First-principles data

orthorhombic CrSbSe3 [Pnma], evaluated at temperature T = 600 K by r2SCAN+rVV10 → 50% thermal conductivity accumulation frequency 42 1/cm, 90% thermal conductivity accumulation frequency 122 1/cm
hexagonal MoP [P-6m2], evaluated at temperature T = 300 K by DFT (r2SCAN) → 50% thermal conductivity accumulation frequency 116 1/cm, 90% thermal conductivity accumulation frequency 216 1/cm
monoclinic VCsP2S7 [C2], evaluated at temperature T = 300 K by DFT (r2SCAN) → 50% thermal conductivity accumulation frequency 50 1/cm, 90% thermal conductivity accumulation frequency 253 1/cm
tetragonal LiNaS [P4/nmm], evaluated at temperature T = 600 K by DFT (r2SCAN) → 50% thermal conductivity accumulation frequency 95 1/cm, 90% thermal conductivity accumulation frequency 337 1/cm
BaGd2PdO5 [P4/mbm], at 300 K by DFT (r2SCAN) → 50% thermal conductivity accumulation frequency 61 1/cm, 90% thermal conductivity accumulation frequency 294 1/cm
rhombohedral Al4ZnAs4Se [R3m], evaluated at temperature T = 600 K by DFT (r2SCAN) → 50% thermal conductivity accumulation frequency 69 1/cm, 90% thermal conductivity accumulation frequency 130 1/cm
Rb3AuSi4 [Pmmn], at 300 K by DFT (r2SCAN) → 50% thermal conductivity accumulation frequency 27 1/cm, 90% thermal conductivity accumulation frequency 77 1/cm
orthorhombic Nb2SrKO6F [Immm], evaluated at temperature T = 300 K by DFT (r2SCAN) → 50% thermal conductivity accumulation frequency 79 1/cm, 90% thermal conductivity accumulation frequency 331 1/cm
tetragonal Fe2Sr2OSe2F2 [I4/mmm], evaluated at temperature T = 600 K by DFT (r2SCAN) → 50% thermal conductivity accumulation frequency 71 1/cm, 90% thermal conductivity accumulation frequency 224 1/cm
orthorhombic ZnCaBaP2 [Cmc21], evaluated at temperature T = 600 K by r2SCAN+rVV10 → 50% thermal conductivity accumulation frequency 42 1/cm, 90% thermal conductivity accumulation frequency 122 1/cm
LaIrO3 [Pnma], at 600 K by DFT (r2SCAN) → 50% thermal conductivity accumulation frequency 62 1/cm, 90% thermal conductivity accumulation frequency 180 1/cm
monoclinic As2Te5 [C2/m], evaluated at temperature T = 600 K by r2SCAN+rVV10 → 50% thermal conductivity accumulation frequency 35 1/cm, 90% thermal conductivity accumulation frequency 119 1/cm
monoclinic Be3K4O5 [C2/c], evaluated at temperature T = 300 K by DFT (r2SCAN) → 50% thermal conductivity accumulation frequency 289 1/cm, 90% thermal conductivity accumulation frequency 465 1/cm
orthorhombic Au2BaP4 [Fddd], evaluated at temperature T = 600 K by DFT (r2SCAN) → 50% thermal conductivity accumulation frequency 109 1/cm, 90% thermal conductivity accumulation frequency 230 1/cm
trigonal PdCaTeO6 [P-31c], evaluated at temperature T = 300 K by DFT (r2SCAN) → 50% thermal conductivity accumulation frequency 91 1/cm, 90% thermal conductivity accumulation frequency 172 1/cm
trigonal GaGeAsS [P3m1], evaluated at temperature T = 300 K by r2SCAN+rVV10 → 50% thermal conductivity accumulation frequency 64 1/cm, 90% thermal conductivity accumulation frequency 121 1/cm
monoclinic InSbSe [Cm], evaluated at temperature T = 600 K by r2SCAN+rVV10 → 50% thermal conductivity accumulation frequency 30 1/cm, 90% thermal conductivity accumulation frequency 69 1/cm
orthorhombic ZrSiTe4 [Cmc21], evaluated at temperature T = 600 K by r2SCAN+rVV10 → 50% thermal conductivity accumulation frequency 38 1/cm, 90% thermal conductivity accumulation frequency 77 1/cm
GdPS [Pnma], at 600 K by DFT (r2SCAN) → 50% thermal conductivity accumulation frequency 64 1/cm, 90% thermal conductivity accumulation frequency 146 1/cm
monoclinic CuY2P2O [C2/m], evaluated at temperature T = 600 K by DFT (r2SCAN) → 50% thermal conductivity accumulation frequency 51 1/cm, 90% thermal conductivity accumulation frequency 212 1/cm
Sr2(SeO4)F2 [C2/c], at 600 K by DFT (r2SCAN) → 50% thermal conductivity accumulation frequency 59 1/cm, 90% thermal conductivity accumulation frequency 333 1/cm
KSnAs [P63mc], at 600 K by r2SCAN+rVV10 → 50% thermal conductivity accumulation frequency 44 1/cm, 90% thermal conductivity accumulation frequency 80 1/cm
tetragonal RuGaBiO6 [P42nm], evaluated at temperature T = 600 K by DFT (r2SCAN) → 50% thermal conductivity accumulation frequency 69 1/cm, 90% thermal conductivity accumulation frequency 192 1/cm
monoclinic In2BaAs2 [P2/m], evaluated at temperature T = 300 K by r2SCAN+rVV10 → 50% thermal conductivity accumulation frequency 36 1/cm, 90% thermal conductivity accumulation frequency 83 1/cm
monoclinic NaK2BP2 [C2/m], evaluated at temperature T = 300 K by r2SCAN+rVV10 → 50% thermal conductivity accumulation frequency 46 1/cm, 90% thermal conductivity accumulation frequency 124 1/cm
tetragonal ZnGeP2 [P-4m2], evaluated at temperature T = 600 K by DFT (r2SCAN) → 50% thermal conductivity accumulation frequency 65 1/cm, 90% thermal conductivity accumulation frequency 115 1/cm
monoclinic GaBiCa2O6 [P21/c], evaluated at temperature T = 300 K by DFT (r2SCAN) → 50% thermal conductivity accumulation frequency 65 1/cm, 90% thermal conductivity accumulation frequency 235 1/cm
orthorhombic LiCs2PO4 [Cmc21], evaluated at temperature T = 300 K by DFT (r2SCAN) → 50% thermal conductivity accumulation frequency 33 1/cm, 90% thermal conductivity accumulation frequency 143 1/cm
rhombohedral Cr3InMg2S8 [R-3m], evaluated at temperature T = 300 K by DFT (r2SCAN) → 50% thermal conductivity accumulation frequency 51 1/cm, 90% thermal conductivity accumulation frequency 153 1/cm
L12 Pd3V, evaluated at temperature T = 300 K by DFT (r2SCAN) → 50% thermal conductivity accumulation frequency 88 1/cm, 90% thermal conductivity accumulation frequency 156 1/cm
orthorhombic HfCuRbSe2S [Cmcm], evaluated at temperature T = 300 K by DFT (r2SCAN) → 50% thermal conductivity accumulation frequency 47 1/cm, 90% thermal conductivity accumulation frequency 119 1/cm
monoclinic Sr2MnB2O6 [C2/m], evaluated at temperature T = 300 K by r2SCAN+U → 50% thermal conductivity accumulation frequency 69 1/cm, 90% thermal conductivity accumulation frequency 225 1/cm